{"formula": "MgAg2SiTe4", "sg": "I-42m", "case": "sodium incorporated on the silver sublattice, 1 in 8", "xc": "RS-DDH", "calculated maximum gap around the Fermi energy [eV]": 1.347, "calculated energy gap between occupied and unoccupied states [eV]": 1.347}
{"formula": "CsNa2TaS4", "sg": "I-42m", "case": "calcium incorporated on the sodium sublattice, 1 in 8", "xc": "HSE", "calculated maximum gap around the Fermi energy [eV]": 3.563, "calculated energy gap between occupied and unoccupied states [eV]": 0.000}